PBEsol, with the gap widened to HSE06's predicts that AgZn₂GaSe₄ (I4̄2m) has an electronic dielectric constant with a scissor shift to the HSE06 band gap of 6.8 and a static dielectric constant ε_0 with a scissor correction to the HSE06 gap of 10.0.